Computed values

Calculations on LaScO3 (P-6m2) with LDA yield a conventional cell volume of 89.15 Å³, a number of formula units Z of 1 and a volume per atom of 17.83 Å³.
Calculations on Cu3Au-type Pt<sub>3</sub>In with r²SCAN yield a volume of the conventional unit cell of 64.68 Å³ and a number of formula units Z of 1.
With PBE, we obtain for Hf<sub>2</sub>RuNi (P4/mmm, No. 123) a unit cell volume (4 atoms) of 66.28 Å³ and a volume per atom of 16.57 Å³.
Calculations on In<sub>2</sub>Ga<sub>2</sub>AsBi<sub>3</sub> (R3m, No. 160) with PBE+D3(BJ) yield a conventional cell volume (hexagonal axes, Z = 3) of 794.1 Å³.
Calculations on Hf<sub>2</sub>WAu (Cmmm, No. 65) with HSE06 yield a unit cell volume (8 atoms) of 151.9 Å³.
Calculations on Sn<sub>2</sub>GeAsP<sub>2</sub> (Fmm2, No. 42) with r²SCAN yield a volume of the conventional unit cell (24 atoms) of 522.7 Å³.
With PET-OMat-S (machine-learned potential), we obtain for tantalum carbide (P6<sub>3</sub>mc, No. 186) a unit cell volume of 169.6 Å³ and a number of formula units Z of 6.
With r²SCAN, we obtain for molybdenum triboride (R-3m, No. 166) a cell volume V (hexagonal axes, 24 atoms) of 219.6 Å³.
With MACE-MPA-0 (machine-learned potential), we obtain for MgCoSn<sub>2</sub>H<sub>6</sub> (Amm2, No. 38) (remark: doubtful: it relaxed to a cell whose proportions differ from the given one's by over 8%) a unit cell volume (20 atoms) of 270.4 Å³ and a volume per atom of 13.52 Å³.
Calculations on BaSr<sub>5</sub>As<sub>4</sub> (C2/m, No. 12) with r2SCAN+rVV10 yield a unit cell volume of 665.6 Å³ and a number of formula units Z of 2.
Calculations on AuSb (P2<sub>1</sub>/m, No. 11) with WC (remark: doubtful: it relaxed to a cell whose proportions differ from the given one's by over 8%) yield a conventional cell volume (Z = 2) of 88.94 Å³.
Calculations on AgPt (P4/mmm, No. 123) with PET-OMAD-S (machine-learned potential) yield a unit cell volume (Z = 1) of 31.31 Å³.